First-principles data

At the a thermal average over PBEsol's bands (fitted to HSE06's) level, ordered Ba0.2Sr0.8O (space group #12) shows a conduction-band conductivity mass m*_σ based on HSE06 band energies of 0.540 m_e.